[r²SCAN+U] MgCo5P8O28 (P-1): elastic constant (C45) = 6.6 GPa, elastic constant (C46) = 0.0 GPa, elastic constant (C56) = -0.1 GPa
[r²SCAN+rVV10] C10H8Cl2Cu2N2 (P21/c): elastic constant (C44) = 3.8 GPa, elastic constant (C55) = 7.7 GPa, elastic constant (C66) = 2.5 GPa, elastic constant (C15) = -0.8 GPa, elastic constant (C25) = -6.1 GPa, elastic constant (C35) = 4.4 GPa
[r2SCAN] Zn2Pd2Ba (I4/mmm): elastic constant (C11) = 102 GPa, elastic constant (C12) = 35.5 GPa, elastic constant (C13) = 63.9 GPa, elastic constant (C33) = 94.6 GPa, elastic constant (C44) = 30.4 GPa, elastic constant (C66) = 11.6 GPa
[r2SCAN] Mo3Sc2Ge4 (Pnma): elastic constant (C44) = 106 GPa, elastic constant (C55) = 86.6 GPa, elastic constant (C66) = 80.8 GPa
[r²SCAN+rVV10 and r²SCAN] lithium hydrogen tartrate (P21): elastic constant (C46) = -3.5 GPa
[r2SCAN] SnTi3Ca4Si4O20 (P-1): elastic constant (C24) = -36.1 GPa, elastic constant (C25) = -4.5 GPa, elastic constant (C26) = -22.2 GPa, elastic constant (C34) = 13.5 GPa, elastic constant (C35) = 7.2 GPa, elastic constant (C36) = -10.3 GPa
[r2SCAN] ZnCa2Ge2 (C2/m): elastic constant (C46) = 3.4 GPa
[r²SCAN+U] GeVO2 (C2/m): elastic constant (C46) = -9.2 GPa
[r2SCAN] Hf7SiO16 (P1): elastic constant (C45) = -23.2 GPa, elastic constant (C46) = 14.4 GPa, elastic constant (C56) = 11.1 GPa
[r2SCAN] CrMn3Pd12 (P4/mmm): elastic constant (C11) = 201 GPa, elastic constant (C12) = 144 GPa, elastic constant (C13) = 144 GPa, elastic constant (C33) = 200 GPa, elastic constant (C44) = 85.1 GPa, elastic constant (C66) = 85.2 GPa
[r2SCAN] Sc3Pd2Zn (P4/mmm): elastic constant (C11) = 158 GPa, elastic constant (C12) = 88.0 GPa, elastic constant (C13) = 75.1 GPa, elastic constant (C33) = 158 GPa, elastic constant (C44) = 45.8 GPa, elastic constant (C66) = 52.6 GPa
[r2SCAN] HfZr2NiAu2Al3 (Amm2): elastic constant (C44) = 65.2 GPa, elastic constant (C55) = 106 GPa, elastic constant (C66) = 107 GPa